Ni7Zn (#225) / r2SCAN meta-GGA / total magnetic moment per formula unit: 4.33 μB
C12H10CuN6O3 (#2) / r²SCAN+rVV10 / total magnetic moment per formula unit: 0.00 μB
Ac2AgIrO8 (#2) / r2SCAN meta-GGA / magnetic moment: 0.00 μB per formula unit
BeHCl (Cmc21) / HSE06+D3 / total spin moment per formula unit: 0.00 μB
AlTiTaN4 (#91) / r2SCAN meta-GGA / net moment per formula unit: 0.00 μB
NaMnZnGe2 (P4/nmm) / r2SCAN meta-GGA / magnetic moment: 0.00 μB/formula unit
K2ZnP2 (Cmc21) / r2SCAN meta-GGA / net magnetic moment: 0.00 μB/formula unit
LiMnGe2O6 (C2/c) / r²SCAN+U / total spin moment: 4.0 μB/formula unit
Co3Ni (#221) / DFT-LDA / total magnetic moment: 5.47 μB per formula unit
Na4Ti5O12 (C2/m) / r2SCAN meta-GGA / total moment μ_tot: 0.00 μB per formula unit
AlZr3Si2Se3 (#59) / r2SCAN meta-GGA / magnetic moment per formula unit: 0.00 μB
Co2VGa (#225) / B3LYP / magnetic moment: 2.0 μB per formula unit
Sc3FeC4 (#71) / r²SCAN+rVV10 / magnetic moment per formula unit: 1.78 μB
spinel ZnCr2Se4 / HSE06 hybrid DFT / magnetic moment per formula unit: 6.00 μB
Ba3Sn4Bi (#36) / r²SCAN+rVV10 / magnetic moment: 0.00 μB/formula unit
Rb2BiSbTe4 (#166) / r²SCAN+rVV10 / M_tot per f.u.: 0.00 μ_B
LuVBi2 (#156) / r²SCAN+rVV10 / magnetic moment per formula unit: 0.18 μB
EuAg (#62) / DFT (PBE) / net moment per formula unit: 7.2 μB
BaAlGeF (P4/nmm) / r²SCAN+rVV10 / net magnetic moment: 0.00 μB/formula unit
Fe3Pd5 (P4/mmm) / HSEsol / total magnetic moment: 11.60 μB per formula unit
monoclinic CrS / vdW-DF3-opt2 (remark: in its own antiferromagnetic order) / total magnetic moment per formula unit: 0.00 μB
L12 MnPt3 / r2SCAN meta-GGA / total spin moment: 4.65 μB per formula unit
Tl2HgBr4 (#123) / r²SCAN+rVV10 / total magnetic moment per formula unit: 0.00 μB
Ir12Co2Ni (#87) / PBEsol+SOC (remark: another spin order may be lower) / total spin moment: 3.08 μB/formula unit